First-principles data

At the HSE06 level, the (1 0 1) facet of cesium tungstate (Cs$_2$WO$_4$) (Pnma, orthorhombic) (O termination above O, from the bulk band edges) shows a surface ionization energy of 7.77 eV. At the N12 level, the (1 1 0) facet of CaSr$_4$Te$_5$ (I4/mmm, tetragonal) (6.6-Å-thick slab) shows a surface ionization energy of 4.35 eV. According to HSE06, a two-dimensional crystal of In$_2$Si$_2$TeS$_5$ (remark: doubtful) has an ionization potential of 6.69 eV. At the HSE06 level, Br replacing I (Br$_\text{I}$) in a sheet of PtAcI (25% Br substitution) (remark: doubtful) shows an ionization potential of 4.90 eV. According to HSE06, the (1 0 1) facet of GaCu$_2$BS$_4$ (I$\bar{4}$, tetragonal) (Cu termination above S, from the bulk band edges) has a surface ionization energy of 5.87 eV. At the r²SCAN level, the (0 0 1) facet of alumina (Al$_2$O$_3$) (C2/m, monoclinic) shows a surface ionization energy of 7.83 eV. At the r²SCAN+rVV10 level, the (1 1 0) facet of Sr$_4$SiAs$_4$ (P$\bar{4}$3n, cubic) shows a surface ionization energy of 3.14 eV. At the HSE06 level, the (1 0 0) facet of SnMn$_2$Sr$_2$O$_8$ (C2/m, monoclinic) (Sr termination above 4 O, from the bulk band edges) shows a surface ionization energy of 3.49 eV. At the r²SCAN+rVV10 level, the (0 0 1) facet of Ba$_2$OTe (P4/nmm, tetragonal) shows a surface ionization energy of 4.08 eV. According to HSE06, the (1 0 0) facet of Ca$_2$Ge$_3$O$_8$ (C2/m, monoclinic) (Ca termination above 4 O, from the bulk band edges) has a surface ionization energy of 4.17 eV. At the r²SCAN+rVV10 level, the (1 0 0) facet of KOH·4H$_2$O (P2$_1$/c, monoclinic) (H termination above OH$_2$, from the bulk band edges) shows a surface ionization energy of 5.75 eV. At the HSE06 level, the (0 1 0) facet of AlTl$_2$F$_5$ (Cmcm, orthorhombic) (a half-occupied layer of Tl termination above F, from the bulk band edges) shows a surface ionization energy of 6.83 eV. At the r²SCAN+rVV10 level, a two-dimensional crystal of InGeTe (R$\bar{3}$m, rhombohedral) (layer count 1) shows a surface ionization energy of 5.34 eV. According to PBEsol, the (0 0 1) facet of MoNaF$_6$ (Fm$\bar{3}$m, cubic) (8.4-Å-thick slab) has a surface ionization energy of 5.32 eV. According to HSE06, the (001) surface of Rb2CuBr3 (Pnma) (ending in Rb over Br, from the bulk band edges) has a surface ionization energy of 4.13 eV. According to PBEsol, a (11-20) film of ZnAlPS (about 13 Å thick (on the ordered crystal's own axes), with N for the outermost P) has an ionization potential of 5.40 eV. At the HSE06 level, the (1 1 1) facet of MnCa$_3$N$_3$ (Cmcm, orthorhombic) (Ca termination above Ca and N, from the bulk band edges) shows a surface ionization energy of 3.71 eV. According to r²SCAN, the (10-14) surface of GaBS3 (R-3c) has a surface ionization energy of 6.69 eV. Experiment gives Cu2ZnSnS4 (I-4) a surface ionisation energy of 5.28 eV (single crystal, XPS). At the r²SCAN level, the (0 1 0) facet of CZTS (Cu$_2$ZnSnS$_4$) (Pmn2$_1$, orthorhombic) (2 S termination above 2 Cu, from the bulk band edges) shows a surface ionization energy of 5.08 eV. At the PBEsol level, the (1 0 0) facet of Al$_4$InP$_5$ (I$\bar{4}$, tetragonal) (4.4-Å-thick slab) shows a surface ionization energy of 5.69 eV. At the MS-B86bl level, the (0 1 0) facet of TlNa$_4$I$_5$ (Immm, orthorhombic) (6.6-Å-thick slab) shows a surface ionization energy of 5.76 eV. At the HSE06 level, the ($\bar{1}$ 1 1) facet of PdK$_2$S$_8$O$_{26}$ (P$\bar{1}$, triclinic) (a half-occupied layer of O termination above O, from the bulk band edges) shows a surface ionization energy of 8.88 eV. According to r²SCAN, the (1 0 0) facet of olivine-type Mg$_2$GeS$_4$ has a surface ionization energy of 6.84 eV. At the r²SCAN level, the (0 1 0) facet of barium orthotitanate (Ba$_2$TiO$_4$) (P2$_1$/c, monoclinic) (a half-occupied layer of Ba$_2$O$_2$ termination above Ba, 2 O, Ti, O, O, Ti, 2 O, Ba and Ba$_2$O$_2$, from the bulk band edges) shows a surface ionization energy of 4.51 eV.